Calculated properties

Ti3TaC2 (R-3m) by HSEsol+SOC -> volume 13.0 Å³ per atom
BaSn3Te4 (Cmmm) by r2SCAN+rVV10 -> energy above hull 63 meV/atom, cohesive energy 3.51 eV/atom, density 5.99 g/cm³, formation energy with spin-orbit coupling -0.666 eV/atom
Sr2Fe2OS2Cl2 (I4/mmm), +2% uniaxial strain along [001], other dimensions held by PBEsol -> lowest optical phonon at the zone centre (negative if imaginary) -57.70 cm⁻¹
Rb5LiO2Te (P4/mmm), Rb vacancy, site 1a at 0 0 0 by r2SCAN+rVV10 with HSE06 band edges (remark: further charges may be stable) -> emission width at 300 K (electron capture at charge 0) 0.39 eV
Au2SbSe (R-3m) by r2SCAN -> width of hyperbolic range 0.00 eV, mean interband ε2 from 800 to 2500 nm 48
BiCuS2 (Pnma), F on S's site, site 4c at 0.38 0.25 0.68, in the growth that favours it most by r2SCAN+rVV10 with HSE06 band edges (remark: further charges may be stable) -> formation energy with Fermi level in mid gap 1.10 eV
orthorhombic InS by LDA -> hole mass (harmonic mean over directions) 0.322 m_e, shear modulus (Hill average) 22.02 GPa, Young's modulus (Hill average) 56.44 GPa, Poisson's ratio (Hill average) 0.282, longitudinal speed of sound in a polycrystal 3.630 km/s
La5Mg4Sn (P4/mmm) by r2SCAN -> resistivity times mean free path along worst axis 146 ×10⁻¹⁶ Ω m², spin polarisation of current -3 %
YTi2Co3 (P4/mmm) by r2SCAN -> shear modulus 75.1 GPa, Young's modulus 188 GPa, Poisson ratio 0.25, density 6.63 g/cm³, hydrostatic bulk modulus 125 GPa, universal anisotropy index 0.13
ZnCoSnF6 (P312) by r2SCAN+U -> hole mass (in the ab plane) 1.6 m_e, hole mass (along c) 1.7 m_e
CuAl2(101) on a La2SiO5(10-1) substrate by r2SCAN+rVV10 -> shortest distance across 1.83 Å, interface dipole 2.16 eV
ordered Mg0.75Hg0.25S (P-43m) by HSE06 -> theoretical band gap 3.00 eV
Ba3La2Cr2Ti3O15 (Cmmm) by r2SCAN+U -> volume 12.3 Å³ per atom
NiGa2 (I4/mmm) by r2SCAN -> electrons per atom (filled shells, Ni 3d) 8.9, band centre from the Fermi level (filled shells, Ni 3d) -2.30 eV, electrons per atom (filled shells, Ga 4s) 1.1, band centre from the Fermi level (filled shells, Ga 4s) -6.79 eV, electrons per atom (filled shells, Ga 4p) 2.1, band centre from the Fermi level (filled shells, Ga 4p) -3.88 eV
AgBS2 (R3c), Si on B's site, in the growth that favours it most by r2SCAN with HSE06 band edges -> formation energy with Fermi level at valence band top (charge +1) 0.71 eV, formation energy with Fermi level at valence band top (charge 0) 2.26 eV, formation energy with Fermi level at valence band top (charge -1) 2.90 eV
Pm-3m NbRh3(110) on P63/mmc InSe(0001) by r2SCAN+rVV10 -> shortest distance across 2.46 Å, interface dipole -0.956 eV